DFT results

Ce3PdPt2TlPb2 (Amm2) by DFT (r2SCAN) -> calculated E$_{gap}$ 0.00 eV
AgPd$_{4}$Rh (Fddd, no. 70) by DFT (r2SCAN) -> cell volume per atom 15.2 Å^3/atom
AgBi$_{4}$F$_{13}$ (I-4, no. 82), point defect Zr$_{\mathrm{Bi}}$, in the growth that favours it most by r2SCAN with HSE06 band edges -> formation energy at the VBM for charge state 0 2.69 eV, formation energy at the VBM for charge state -1 6.93 eV
ordered YAl$_{0.5}$Ga$_{0.5}$WO$_{6}$ (P-3, no. 147) by DFT (PBEsol) (remark: without LO-TO splitting) -> top zone-centre optical mode 895 cm-1
MgNiSnO4 (Imma), at 300 K by r2SCAN+U -> phonon frequency at which cumulative κ$_{lat}$ reaches 50% of the total 65 cm-1, phonon frequency at which cumulative κ$_{lat}$ reaches 90% of the total 152 cm-1
Al$_{5}$Pd$_{4}$Y$_{2}$ (Fmmm, no. 69) by DFT (r2SCAN) -> heat of formation -0.87 eV atom⁻¹
Ga2MoN4 (R-3) by DFT (r2SCAN) -> cell volume per atom 13.7 Å^3/atom
Li2La2O2TeSe (P4mm) by DFT (r2SCAN) -> hole effective mass m$_{h}$* in the (001) plane 0.50 m_e, hole effective mass along the c axis 4.2 m_e
cation-ordered wurtzite N$_{4}$WZn$_{3}$, point defect H$_{\mathrm{i}}$ by hybrid DFT (HSE06) -> (+/−) charge transition level above the VBM 2.69 eV, (+/−) charge transition level below the CBM 1.16 eV
CaCuSb (P6$_{3}$/mmc, no. 194) by DFT (r2SCAN) -> real dielectric function ε$_{1}$(633 nm) 23, ε$_{2}$ at 633 nm 25
GeSr$_{3}$Te$_{4}$ (Pmn2$_{1}$, no. 31) by r2SCAN+rVV10 -> conduction-band effective mass along b 0.25 m_e, electron effective mass along the c axis 0.26 m_e
Bi$_{2}$Pb$_{3}$S$_{6}$ (C2/m, no. 12) by r2SCAN+rVV10 -> F$_{vib}$(50 K) 23 meV atom⁻¹, F$_{vib}$(100 K) 16 meV atom⁻¹, F$_{vib}$(200 K) -11 meV atom⁻¹, F$_{vib}$(298 K) -50 meV atom⁻¹, F$_{vib}$(600 K) -211 meV atom⁻¹, F$_{vib}$(1000 K) -484 meV atom⁻¹
La$_{4}$NPd (C2/c, no. 15) by DFT (r2SCAN) -> reflectance at 450 nm 42 %, reflectance at 550 nm 54 %, reflectance at 633 nm 57 %, reflectance at 650 nm 57 %
La5Sn3 (P63/mcm) by DFT (r2SCAN) -> largest atomic magnetic moment 0.33 Bohr magnetons, saturation magnetic polarisation J$_{s}$ 0.12 T, abs(P(E$_{F}$)) 63 %, FM stabilisation energy against the most favourable competing order 12 meV per magnetic atom
Sc4CuGaO (Cmcm) by DFT (r2SCAN) -> optical absorption per unit volume of a small spherical particle in water between 400 and 700 nm 17 μm²/μm³, optical absorption per unit volume of a small spherical particle in water between 700 and 1350 nm 4.1 μm²/μm³
GaLa$_{6}$Mg$_{5}$ (Cmmm, no. 65) by DFT (r2SCAN) -> colour parameter L* 81, CIELAB a* 2, CIELAB yellow-blue coordinate b* 1, C* value in CIELAB color space 2
Cs2AgCuBr4 (Fddd) by r2SCAN+rVV10 -> magnitude of e²qQ/h at the Br site 100 MHz, highest Br NQR frequency 57.5 MHz
C$_{3}$O$_{9}$Y$_{2}$ (I2$_{1}$3, no. 199), point defect Cu$_{\mathrm{i}}$, in the growth that favours it most by r2SCAN with HSE06 band edges (remark: further charges may be stable) -> defect formation energy E^f for a mid-gap Fermi level 1.86 eV
CuNiPt2O6 (Cmmm) by r2SCAN+U shifted to the HSE06 gap -> n (E ∥ a, λ = 589 nm) 2.70, n$_{b}$(589 nm) 2.88, refractive index for 589 nm light polarised parallel to the c-axis 2.85
amorphous Ti$_{51}$Hf$_{26}$Nb$_{18}$Al$_{5}$ (at.%) by DFT (r2SCAN) (remark: a learned potential made the glass; some cells are partly ordered; not converged) -> Seebeck coefficient α (T = 300 K) 2.0 μV K⁻¹
BaAu2SnS2Se2 (C2) by DFT (PBEsol) -> lowest q = 0 optical phonon frequency ν$_{opt}$ (minus sign if imaginary) 34.07 cm-1
monoclinic Nb$_{2}$O$_{6}$Sr, point defect Nb$_{\mathrm{Sr}}$ by r2SCAN with HSE06 band edges (remark: further charges may be stable) -> (3+/2+) charge transition level above the VBM 3.30 eV, (2+/+) charge transition level above the VBM 3.90 eV
AgAsO$_{3}$ (C2/m, no. 12) by hybrid DFT (HSE06) -> optical permittivity ε$_{opt}$ 3.93, index of refraction (n) 1.98, birefringence Δn 0.077, R (below E$_{g}$) 0.109, electronic polarizability volume 7.19 Å³ per formula unit
Ca4Ta2O9 (P21/c) by r2SCAN+U, scaled to measurement -> r²SCAN+U emission energy E$_{em}$ of Mn²⁺ 1.84 eV